DFT results

Task: estimate the DFT-r2SCAN result for CsCl-type YbMg.
Answer: 5d orbital population per Yb atom (occupied states) 2.2, band center ε_5d − E_F of occupied Yb states -1.49 eV, 4f orbital population per Yb atom (occupied states) 13.8 and band center ε_4f − E_F of occupied Yb states -0.36 eV

Task: estimate the r2SCAN+rVV10 result for Na6CaI8 in Fm-3m.
Answer: 5p orbital population per I atom (occupied states) 5.7 and normalized first moment of the occupied I 5p projected density of states about the VBM -1.00 eV

Task: estimate the DFT-r2SCAN result for CaPtAuSb2 in P2_1/m, #11.
Answer: 5p orbital population per Sb atom (occupied states) 3.7 and band center ε_5p − E_F of occupied Sb states -3.72 eV

Q: What does DFT-r2SCAN give for Rb6CdF8 in Fm-3m, #225?
A: The 4p orbital population per Rb atom (occupied states) is 6.0, the normalized first moment of the occupied Rb 4p projected density of states about the VBM is -7.66 eV, the 4d orbital population per Cd atom (occupied states) is 10, the normalized first moment of the occupied Cd 4d projected density of states about the VBM is -4.61 eV, the 2p orbital population per F atom (occupied states) is 5.8 and the normalized first moment of the occupied F 2p projected density of states about the VBM is -0.86 eV.

Task: estimate the DFT-r2SCAN result for KInMo2O8 in Pnma, #62.
Answer: 3p orbital population per K atom (occupied states) 6.0, normalized first moment of the occupied K 3p projected density of states about the VBM -10.94 eV, 5s orbital population per In atom (occupied states) 0.5, normalized first moment of the occupied In 5s projected density of states about the VBM -5.22 eV, 5p orbital population per In atom (occupied states) 0.7 and normalized first moment of the occupied In 5p projected density of states about the VBM -3.59 eV

Q: What does DFT-r2SCAN give for Y2Ta4In3C3 in C2/c, #15?
A: The 4d orbital population per Y atom (occupied states) is 2.1, the band center ε_4d − E_F of occupied Y states is -2.82 eV, the 5d orbital population per Ta atom (occupied states) is 3.8, the band center ε_5d − E_F of occupied Ta states is -3.20 eV, the 5s orbital population per In atom (occupied states) is 1.0 and the band center ε_5s − E_F of occupied In states is -6.51 eV.

Task: estimate the DFT-r2SCAN result for MoGe2 in P6222.
Answer: 4d orbital population per Mo atom (occupied states) 5.6, band center ε_4d − E_F of occupied Mo states -3.04 eV, 4s orbital population per Ge atom (occupied states) 1.3, band center ε_4s − E_F of occupied Ge states -9.62 eV, 4p orbital population per Ge atom (occupied states) 2.6 and band center ε_4p − E_F of occupied Ge states -5.04 eV

Task: estimate the DFT-r2SCAN result for Ru2TaGe in I4/mmm, #139.
Answer: 4p orbital population per Ge atom (occupied states) 2.8 and band center ε_4p − E_F of occupied Ge states -4.95 eV

Q: What does DFT-r2SCAN give for Ni3VTe2S2 in Cmm2, #35?
A: The 3d orbital population per Ni atom (occupied states) is 8.8, the band center ε_3d − E_F of occupied Ni states is -1.83 eV, the 3d orbital population per V atom (occupied states) is 4.1, the band center ε_3d − E_F of occupied V states is -2.34 eV, the 5s orbital population per Te atom (occupied states) is 1.8 and the band center ε_5s − E_F of occupied Te states is -11.78 eV.

Task: estimate the DFT-r2SCAN result for Na3ErY2S6 in C2/m, #12.
Answer: 5d orbital population per Er atom (occupied states) 1.8, 4d orbital population per Y atom (occupied states) 1.7, 3p orbital population per S atom (occupied states) 4.9 and normalized first moment of the occupied S 3p projected density of states about the VBM -1.54 eV

Q: What does DFT-r2SCAN give for YAgOTe in P4/nmm, #129?
A: The 4d orbital population per Ag atom (occupied states) is 9.9, the normalized first moment of the occupied Ag 4d projected density of states about the VBM is -4.48 eV, the 4d orbital population per Y atom (occupied states) is 1.4, the normalized first moment of the occupied Y 4d projected density of states about the VBM is -4.26 eV, the 2p orbital population per O atom (occupied states) is 4.9 and the normalized first moment of the occupied O 2p projected density of states about the VBM is -4.20 eV.

Q: What does DFT-r2SCAN give for U3NpOs2 in Cm?
A: The 5f orbital population per Np atom (occupied states) is 4.3, the band center ε_5f − E_F of occupied Np states is -1.12 eV, the 5d orbital population per Os atom (occupied states) is 6.6 and the band center ε_5d − E_F of occupied Os states is -2.87 eV.

Task: estimate the DFT-r2SCAN result for Zr3ZnC in Cmmm.
Answer: 4d orbital population per Zr atom (occupied states) 3.1, band center ε_4d − E_F of occupied Zr states -1.82 eV, 3d orbital population per Zn atom (occupied states) 9.9, band center ε_3d − E_F of occupied Zn states -6.99 eV, 2p orbital population per C atom (occupied states) 3.3 and band center ε_2p − E_F of occupied C states -3.15 eV

Q: What does DFT-r2SCAN give for Rb3TlZn2F8 in P-3m1, #164?
A: The 4p orbital population per Rb atom (occupied states) is 6.0, the normalized first moment of the occupied Rb 4p projected density of states about the VBM is -9.27 eV, the 6s orbital population per Tl atom (occupied states) is 1.8, the normalized first moment of the occupied Tl 6s projected density of states about the VBM is -2.12 eV, the 6p orbital population per Tl atom (occupied states) is 0.4 and the normalized first moment of the occupied Tl 6p projected density of states about the VBM is -3.95 eV.

Q: What does DFT-r2SCAN give for Ca2NiZn3Ge4 in P-4m2, #115?
A: The 3d orbital population per Ni atom (occupied states) is 9.0, the band center ε_3d − E_F of occupied Ni states is -1.59 eV, the 3d orbital population per Zn atom (occupied states) is 9.9, the band center ε_3d − E_F of occupied Zn states is -7.87 eV, the 4s orbital population per Ge atom (occupied states) is 1.7 and the band center ε_4s − E_F of occupied Ge states is -8.72 eV.

Task: estimate the r2SCAN+rVV10 result for Ba3NbP3O in Pnma.
Answer: 2p orbital population per O atom (occupied states) 4.9 and normalized first moment of the occupied O 2p projected density of states about the VBM -4.38 eV

Q: What does DFT-r2SCAN give for NbPd14Ag in P4/mmm, #123?
A: The 4d orbital population per Nb atom (occupied states) is 3.8, the band center ε_4d − E_F of occupied Nb states is -3.37 eV, the 4d orbital population per Pd atom (occupied states) is 9.3, the band center ε_4d − E_F of occupied Pd states is -2.58 eV, the 4d orbital population per Ag atom (occupied states) is 9.8 and the band center ε_4d − E_F of occupied Ag states is -4.37 eV.

Q: What does DFT-r2SCAN give for Y2Ir3CuGe4 in P-4m2?
A: The 4d orbital population per Y atom (occupied states) is 2.0, the band center ε_4d − E_F of occupied Y states is -2.69 eV, the 5d orbital population per Ir atom (occupied states) is 8.1, the band center ε_5d − E_F of occupied Ir states is -3.10 eV, the 3d orbital population per Cu atom (occupied states) is 9.7 and the band center ε_3d − E_F of occupied Cu states is -3.43 eV.

Task: estimate the DFT-r2SCAN result for B2 TiCu in Pm-3m, #221.
Answer: 3d orbital population per Ti atom (occupied states) 3.0, band center ε_3d − E_F of occupied Ti states -1.71 eV, 3d orbital population per Cu atom (occupied states) 9.6 and band center ε_3d − E_F of occupied Cu states -3.47 eV

Task: estimate the r2SCAN+U result for Ni2ScGeO6 in P1.
Answer: 3d orbital population per Ni atom (occupied states) 8.1, normalized first moment of the occupied Ni 3d projected density of states about the VBM -3.10 eV, 3d orbital population per Sc atom (occupied states) 1.2, normalized first moment of the occupied Sc 3d projected density of states about the VBM -3.50 eV, 4s orbital population per Ge atom (occupied states) 0.6 and normalized first moment of the occupied Ge 4s projected density of states about the VBM -7.86 eV

Q: What does DFT-r2SCAN give for CeMgS3 in P2_1/m, #11?
A: The 5d orbital population per Ce atom (occupied states) is 2.1, the 4f orbital population per Ce atom (occupied states) is 1.0, the normalized first moment of the occupied Ce 4f projected density of states about the VBM is -1.64 eV, the 3p orbital population per S atom (occupied states) is 4.8 and the normalized first moment of the occupied S 3p projected density of states about the VBM is -2.62 eV.

Q: What does DFT-r2SCAN give for La2PdZn3Ga4 in P-4m2, #115?
A: The 5d orbital population per La atom (occupied states) is 2.3, the band center ε_5d − E_F of occupied La states is -2.21 eV, the 4f orbital population per La atom (occupied states) is 0.2, the band center ε_4f − E_F of occupied La states is -1.61 eV, the 4d orbital population per Pd atom (occupied states) is 9.3 and the band center ε_4d − E_F of occupied Pd states is -3.16 eV.

Q: What does r2SCAN+rVV10 give for MnSb4 in C2/m, #12?
A: The 3d orbital population per Mn atom (occupied states) is 5.6, the band center ε_3d − E_F of occupied Mn states is -3.40 eV, the 5s orbital population per Sb atom (occupied states) is 1.8, the band center ε_5s − E_F of occupied Sb states is -9.63 eV, the 5p orbital population per Sb atom (occupied states) is 3.4 and the band center ε_5p − E_F of occupied Sb states is -3.31 eV.

Task: estimate the DFT-r2SCAN result for CsBi4F13 in I-4, #82.
Answer: 2p orbital population per F atom (occupied states) 5.6 and normalized first moment of the occupied F 2p projected density of states about the VBM -2.13 eV